Formula, Space group, Method, Result
Ba2N2F, "C2/c, #15", DFT (r2SCAN), B0 43 GPa
RbKMnSe2S, "C2/m, #12", r²SCAN+rVV10, ΔE_hull 117 meV atom⁻¹; cohesive energy 3.33 eV per atom; ρ_calc 3.45 g cm⁻³
CaScAlSiO6, "P2_1/c, #14", hybrid DFT (HSE06), calculated direct gap Eg^dir 7.02 eV; bandgap calculated with spin–orbit coupling (SOC) 6.95 eV
Mn2AgAu6, "C2/m, #12", DFT (r2SCAN), largest sphere-integrated spin magnetisation 4.29 μB